Calculated properties

Task: estimate the r²SCAN result for Sr2Rh3AgSn4 (P-4m2).
Answer: ε2^inter(3 eV) 6.3 and ε2^inter(5 eV) 6.0

Task: estimate the r²SCAN result for SnMgTm (I4/mmm, tetragonal).
Answer: ε2^inter(3 eV) 14 and ε2^inter(5 eV) 7.9